PBEsol predicts that Cd2Hg6S5Se3 (space group P3m1) has a cell volume of 425.8 Å³, a number of atoms in the cell of 16 and a volume per atom of 26.61 Å³. r²SCAN predicts that AuSrBa2 (space group P63/mmc) has a cell volume of 421.0 Å³, a number of formula units Z of 2 and a volume per atom of 52.62 Å³. r²SCAN gives IrNi2Sb6 (space group P-31m) a conventional cell volume (9 atoms) of 194.3 Å³. WC predicts that rock-salt rubidium bromide has a volume of the unit cell (8 atoms) of 326.1 Å³ and a volume per atom of 40.76 Å³. r²SCAN gives hexagonal barium titanium oxide (space group P63/mmc) a unit cell volume of 396.3 Å³ and a number of formula units Z of 6. r²SCAN+rVV10 predicts that La2KSbTe2 (space group P-3m1) has a volume of the conventional unit cell (6 atoms) of 223.0 Å³. PBEsol predicts that AlGa3Ir4 (space group P4/mmm) has a volume of the unit cell of 109.4 Å³ and a number of formula units Z of 1. PBE+D3(BJ) predicts that PtSn2Se6 (space group R-3) has a unit-cell volume (hexagonal axes, 27 atoms) of 640.6 Å³. r²SCAN gives Cs5CoSeO2 (space group P4/mmm) a volume of the unit cell (9 atoms) of 328.8 Å³. PBEsol gives ZnCd2Te3 (space group Cmc21) a volume of the unit cell of 768.0 Å³ and a number of atoms in the cell of 24. r²SCAN gives fergusonite lanthanum orthoniobate (remark: doubtful: the cell's symmetry or starting geometry may have kept it from a lower structure) a unit cell volume (Z = 4) of 339.8 Å³. SOGGA11 predicts that Ba2Zn3TlSn4 (space group P-4m2) has a unit-cell volume (Z = 1) of 290.9 Å³. PBEsol gives ZrHf2C3 (space group P-3m1) a cell volume V of 74.30 Å³ and a number of atoms in the cell of 6. r²SCAN gives HgTl2S4 (space group I-42m) a cell volume V (14 atoms) of 376.5 Å³. PET-OMAD-S (machine-learned potential) predicts that Al2InSbAs2 (space group Imm2) has a cell volume V of 317.8 Å³ and a number of atoms in the cell of 12. LDA predicts that PbGe2Si5 (space group Cm) has a volume of the unit cell of 349.4 Å³ and a number of atoms in the cell of 16. r²SCAN gives Mn3MgSr2Sb4 (space group C2) a unit cell volume of 2307 Å³ and a number of atoms in the cell of 80. r²SCAN+D3(BJ)-ATM predicts that Ga3Y5Ge (space group Cm) has a unit-cell volume of 436.2 Å³ and a number of formula units Z of 2. SevenNet-0+D3(BJ) (machine-learned potential) gives NbZr2YO8 (space group I-4) a unit cell volume (24 atoms) of 285.5 Å³. PET-MAD-S 1.6 (machine-learned potential) predicts that CsHgGaF6 (space group P312) has a volume of the conventional unit cell of 178.6 Å³ and a number of formula units Z of 1. PBE gives lutetium(III) chloride (space group R-3) a cell volume (hexagonal axes) of 823.9 Å³ and a number of formula units Z of 6. r²SCAN predicts that Sn12Ag3VHf20 (space group P-31m) has a conventional cell volume of 750.2 Å³ and a number of atoms in the cell of 36. r²SCAN predicts that In3ZnBa (space group I4mm) has a unit cell volume of 274.2 Å³ and a number of atoms in the cell of 10. r²SCAN gives zinc molybdenum oxide (space group P21/c) (remark: doubtful: the cell may not be fully relaxed) a volume of the conventional unit cell of 627.0 Å³ and a number of atoms in the cell of 24. BEEF-vdW predicts that PdYLiSi (space group F-43m) has a unit cell volume of 270.7 Å³ and a number of formula units Z of 4. PET-OMat-S (machine-learned potential) predicts that Co3RhRu2Ta2 (space group C2/m) has a unit-cell volume of 217.1 Å³, a number of atoms in the cell of 16 and a volume per atom of 13.57 Å³. PBE predicts that Al4NiCo2Pt (space group P4/mmm) has a unit-cell volume (Z = 1) of 100.1 Å³. mBEEF predicts that chalcopyrite MgSiAs2 (space group I-42d) has a conventional cell volume (Z = 4) of 372.5 Å³. PBE predicts that FeSc2LaO6 (space group R32) has a cell volume (hexagonal axes, 30 atoms) of 384.5 Å³. MS1 predicts that LaHTeSe (space group Pm) has a unit cell volume (8 atoms) of 223.5 Å³. SevenNet-l3i5 (machine-learned potential) predicts that TaSiC2 (space group P63mc) has a cell volume V of 99.12 Å³ and a number of atoms in the cell of 8. r²SCAN+rVV10 gives BiO2 (space group Fm-3m) a volume of the unit cell of 160.3 Å³, a number of atoms in the cell of 12 and a volume per atom of 13.36 Å³.